compound, space group, theory, result
NaCuS, P6₃/mmc, HSE06 hybrid DFT, unit-cell volume (Z = 2) 108.2 Å³
La4Th, R-3m, r2SCAN+rVV10, unit-cell volume (hexagonal axes) 524.9 Å³; number of formula units Z 3